Calculated properties

W2Ni in Fm-3m; PBEsol; volume of the unit cell (12 atoms): 186.4 Å³
Hf2LaKO6 in Amm2; PBEsol; volume of the unit cell (Z = 2): 272.6 Å³; volume per atom: 13.63 Å³
ZrRuIrRh in Pmmm; MACE-MPA-0 (machine-learned potential); volume of the unit cell (Z = 1): 62.98 Å³
Au2Ni2Co2Mn2N in Fmmm; PBEsol; volume of the unit cell: 419.2 Å³; number of atoms in the cell: 36
Pd3ZrTe2Se6 in P1; PBEsol; volume of the unit cell (Z = 1): 260.3 Å³; volume per atom: 21.69 Å³
Pt2HfScLa in F222; MS-B86bl; volume of the unit cell (20 atoms): 454.8 Å³
Sn2WS5Se in P3m1; r²SCAN+rVV10; volume of the unit cell: 196.5 Å³; number of atoms in the cell: 9; volume per atom: 21.83 Å³
Ti6Sc13RbS32 in P-1; r²SCAN+rVV10; volume of the unit cell: 1154 Å³; number of atoms in the cell: 52
Cu4Zr2SiGe3 in Amm2; r2SCAN; volume of the unit cell: 302.3 Å³; number of atoms in the cell: 20
In2YN3 in P3m1; r2SCAN; volume of the unit cell: 1194 Å³; number of atoms in the cell: 78
GaSi6P in I-4; r²SCAN+rVV10; volume of the unit cell: 319.7 Å³; number of formula units Z: 2
GaSmRbH7 in P-1; r2SCAN; volume of the unit cell (Z = 6): 979.2 Å³
TeICl in P2_1/m; optB86b-vdW; volume of the unit cell (6 atoms): 197.0 Å³
InTa11Si24 in C2; r2SCAN; volume of the unit cell: 1053 Å³; number of atoms in the cell: 72
pyrite-type magnesium ditelluride in Pa-3; PBE; volume of the unit cell: 358.7 Å³; number of formula units Z: 4
LaAu2Zn4 in P42/mnm; r2SCAN; volume of the unit cell: 260.0 Å³; number of formula units Z: 2; volume per atom: 18.57 Å³